Simulation summary

| Compound | Symmetry | Method | Result |
|---|---|---|---|
| P2 Pd2 Sr1 | I4/mmm | r²SCAN | cell volume V (Z = 2) 176.4 Å³; volume per atom 17.64 Å³ |
| Hg1 O2 Sr1 | C2/c | r²SCAN | cell volume V (Z = 8) 603.5 Å³; volume per atom 18.86 Å³ |